Calculations on a random solid solution of LaIn<sub>x</sub>Sc<sub>1−x</sub>O<sub>3</sub> (x = 0.75) (Pnma) with r2SCAN meta-GGA yield a ΔE<sub>mix</sub> of 0.7 meV/atom, a symmetric Margules parameter W of 0.019 eV per shared site, a calculated density of 6.80 g/cm3 and a relative volume of mixing ΔV<sub>mix</sub>/V<sub>Vegard</sub> of 0.0 %.